First-principles data

triclinic Cu1 Mo2 O7 in P-1 by r²SCAN -> calculated density 5.10 g/cc, energy relative to competing phases 53 meV/atom, energy of cohesion 5.27 eV/atom
cubic Al4 Ca1 La1 in F-43m by r²SCAN -> calculated density 3.63 g/cc, energy of cohesion 3.83 eV/atom, density of states at the Fermi energy 0.61 per eV per atom
orthorhombic Ba1 Ca2 O5 Ti1 in Immm by r²SCAN -> calculated density 4.61 g/cc, energy relative to competing phases 35 meV/atom, energy of cohesion 6.08 eV/atom
BeZrTe in I4/mmm by r²SCAN+rVV10 -> calculated density 6.31 g/cc, energy relative to competing phases 418 meV/atom, energy of cohesion 4.48 eV/atom, density of states at the Fermi energy 0.57 per eV per atom
monoclinic Li16 Mn6 O23 Se1 in Cm by r²SCAN+U -> calculated density 3.58 g/cc, energy relative to competing phases 56 meV/atom
trigonal B4 N3 Ti5 in P-3m1 by GGA-PBE -> calculated density 4.95 g/cc, energy relative to competing phases 27 meV/atom, energy of cohesion 6.97 eV/atom, density of states at the Fermi energy 0.40 per eV per atom
W2Mn3B5 in Amm2 by r²SCAN -> calculated density 10.40 g/cc, energy relative to competing phases 14 meV/atom, density of states at the Fermi energy 0.22 per eV per atom
rhombohedral Li1 Mn2 N2 in R-3m by r²SCAN -> calculated density 4.90 g/cc, energy relative to competing phases 57 meV/atom, energy of cohesion 4.08 eV/atom, density of states at the Fermi energy 0.27 per eV per atom
tetragonal Cl1 Na3 O4 W1 in P4/nmm by r²SCAN -> calculated density 3.95 g/cc, energy relative to competing phases 3 meV/atom, energy of cohesion 4.93 eV/atom
Ti2AlN MAX phase by r²SCAN -> calculated density 4.35 g/cc, energy relative to competing phases -41 meV/atom, energy of cohesion 5.72 eV/atom, density of states at the Fermi energy 0.47 per eV per atom [experimental value: density = 4.29 g/cm³ (hexagonal H phase, calculated from lattice parameters)]
hexagonal Ge4 Mn6 Sc1 Zn2 in P6/mmm by r²SCAN -> calculated density 6.91 g/cc, energy of cohesion 3.41 eV/atom, density of states at the Fermi energy 0.413 per eV per atom
WMo2Se2S4 in P3m1 by r²SCAN+D4 -> calculated density 6.43 g/cc, energy relative to competing phases 33 meV/atom
rhombohedral Rh3 Tc2 in R-3m by r²SCAN -> calculated density 12.04 g/cc, energy relative to competing phases 99 meV/atom, energy of cohesion 5.86 eV/atom, density of states at the Fermi energy 1.27 per eV per atom
TlAgF6 in P-1 by r²SCAN -> calculated density 6.78 g/cc, energy relative to competing phases 38 meV/atom, energy of cohesion 2.82 eV/atom
orthorhombic Cs2 Hf1 S1 Se2 in Cmcm by r²SCAN -> calculated density 4.79 g/cc, energy of cohesion 4.27 eV/atom
hexagonal C3 Nb2 S1 Sc2 in P63/mmc by r²SCAN -> calculated density 5.52 g/cc, energy of cohesion 6.96 eV/atom, density of states at the Fermi energy 0.17 per eV per atom